First-principles data

## SbI3 on SnS
r²SCAN+rVV10 results
binding energy: 13.62 meV/Å²
spacing: 3.539 Å
interface dipole: -0.005 eV